Q: What does r²SCAN give for monoclinic K3PuO4(OH)2·2H2O [P21/c, no. 14]?
A: The bulk over shear modulus is 2.11, the longitudinal sound speed is 3.83 km/s, the transverse sound speed is 2.07 km/s, the mean sound speed is 2.31 km/s, the Debye temperature is 300 K and the minimum lattice thermal conductivity is 0.84 W/(m K).

Task: estimate the r²SCAN result for orthorhombic AuPdSr [Imma, no. 74] (remark: metallic, and in good metals electrons carry most of the heat).
Answer: bulk over shear modulus 2.63, longitudinal sound speed 3.59 km/s, transverse sound speed 1.81 km/s, mean sound speed 2.02 km/s, Debye temperature 217 K and minimum lattice thermal conductivity 0.52 W/(m K)

Task: estimate the HSE result for Ta-site vanadium (site 2 of 4) in trigonal WTa4C2N3 [P3m1, no. 156] (site fraction 1/16) (remark: doubtful: it includes the strain energy of another functional's geometry).
Answer: substitution energy 0.33 eV

Q: What does PET-MAD-S 1.6 (machine-learned potential) give for Zr3ScV4Ge4 [I4mm]?
A: The lowest optical phonon at the zone centre (negative if imaginary) is 105.0 cm⁻¹.

Task: estimate the r2SCAN+rVV10 result for orthorhombic Ta3C4 [Immm, no. 71] (remark: doubtful: the cell's symmetry or starting geometry may have kept it from a lower structure).
Answer: density of states within about 0.2 eV of the Fermi level 0.373 states/eV per atom

Q: What does GGA-PBEsol give for RbLiTeI6 [P312]?
A: The lowest optical phonon at the zone centre (negative if imaginary) is 18.93 cm⁻¹, the mean electronic relative permittivity is 4.821, the long-wavelength refractive index (mean over directions) is 2.196 and the birefringence (extraordinary less ordinary index) is -0.403.

Q: What does r2SCAN+rVV10 give for C12H14N2O6P2Zn [P-1]?
A: The elastic constant (C11) is 44.0 GPa, the elastic constant (C12) is 15.4 GPa, the elastic constant (C13) is 15.5 GPa, the elastic constant (C22) is 51.0 GPa, the elastic constant (C23) is 19.7 GPa and the elastic constant (C33) is 28.4 GPa.

Q: What does r²SCAN give for orthorhombic Nb2TiGe [Cmcm, no. 63]?
A: The mean Bader charge (Ti) is 1.27 e, the mean Bader charge (Nb) is 0.16 e and the mean Bader charge (Ge) is -1.59 e.

Q: What does HSE give for orthorhombic BiLaO2Te [Cmcm, no. 63]?
A: The calculated least direct gap is 1.96 eV.

Q: What does HSE give for a Ba self-interstitial (Ba(i)) in orthorhombic Sr3BaO4 [Cmmm, no. 65] (remark: further charges may be stable)?
A: The transition level above valence band (+2/+1) is 3.61 eV and the transition level below conduction band (+2/+1) is 0.55 eV.

Q: What does r²SCAN give for cubic Cu3Si [Pm-3m, no. 221]?
A: The mean Bader charge (Cu) is -0.01 e and the mean Bader charge (Si) is 0.02 e.

Task: estimate the r²SCAN result for Ba2MgZn [P4/mmm].
Answer: interband ε2 (0.5 eV) 61, interband ε2 (0.75 eV) 33, interband ε2 (1 eV) 23, interband ε2 (1.25 eV) 14, interband ε2 (1.5 eV) 8.6 and interband ε2 (2 eV) 14

Q: What does r²SCAN give for tetragonal CuRhSrAs2 [I-4m2, no. 119]?
A: The field gradient Vzz (Cu) is 1.43 ×10²¹ V/m², the field gradient's asymmetry (Cu) is 0.00, the quadrupole coupling size (Cu) is 7.60 MHz, the highest NQR line (Cu) is 3.80 MHz, the field gradient Vzz (As) is 9.39 ×10²¹ V/m² and the field gradient's asymmetry (As) is 0.33.

Task: estimate the r²SCAN result for orthorhombic Cd3Mg2S5 [Imm2, no. 44].
Answer: volume 24.2 Å³/atom

Task: estimate the r2SCAN with spin–orbit coupling result for mobile holes (h⁺) in monoclinic Al2GaScO6 [C2/c, no. 15].
Answer: highest power factor over relaxation time (300 K) 16 ×10¹⁰ W/(m K² s), highest power factor over relaxation time (600 K) 30 ×10¹⁰ W/(m K² s) and highest power factor over relaxation time (900 K) 32 ×10¹⁰ W/(m K² s)

Task: estimate the HSE result for Ba3Lu2O5Se [P4/mmm].
Answer: calculated band gap 3.66 eV

Q: What does r2SCAN+rVV10 give for the (101) surface of Ag2Ti2P2S11 [Pnma] (ending in 2 S over AgS, from the bulk band edges)?
A: The surface electron affinity is 5.05 eV.

Task: estimate the r²SCAN result for triclinic BaAgS2O8 [P-1, no. 2].
Answer: mean Bader basin volume (Ag) 15.6 Å³, mean Bader basin volume (Ba) 23.5 Å³, mean Bader basin volume (S) 3.5 Å³ and mean Bader basin volume (O) 14.7 Å³

Task: estimate the r2SCAN+rVV10 with HSE06 band edges result for Ni(001) on GeO2(101) (rutile structure).
Answer: electron barrier 0.87 eV

Q: What does HISS give for MnPtBr6 [R-3]?
A: The volume is 26.4 Å³/atom.

Q: What does r2SCAN+U give for orthorhombic NiTm2BaO5 [Immm, no. 71] (temperature: 300 K)?
A: The lattice thermal conductivity (a) is 3.8 W/(m K), the lattice thermal conductivity (b) is 3.8 W/(m K) and the lattice thermal conductivity (c) is 2.9 W/(m K).

Q: What does HSE06 with spin–orbit coupling give for mobile holes (h⁺) in 2H-InCuO2?
A: The Seebeck coefficient at 900 K (doping 1e+18 per cm³) is 866 μV/K, the Seebeck coefficient at 900 K (doping 1e+19 per cm³) is 668 μV/K, the Seebeck coefficient at 900 K (doping 1e+20 per cm³) is 470 μV/K and the Seebeck coefficient at 900 K (doping 1e+21 per cm³) is 272 μV/K.

Task: estimate the r²SCAN result for amorphous Al0.6Ta0.4O1.9 on monolayer WSe2 (remark: a learned potential made the glass; this method failed its lab check).
Answer: insulator density 4.990 g/cm³ and insulator's optical permittivity 3.123

Task: estimate the r²SCAN result for rhombohedral Zn2Mg7Ca3 [R-3m, no. 166].
Answer: elastic constant (C11) 61.8 GPa, elastic constant (C12) 21.1 GPa, elastic constant (C13) 20.9 GPa, elastic constant (C33) 72.8 GPa, elastic constant (C44) 25.7 GPa and elastic constant (C14) 4.7 GPa